crystal	symmetry	method	unit cell volume [Å³]	number of atoms in the cell
RuPd2NiGe2	P-4m2	DFT-r2SCAN	86.39	6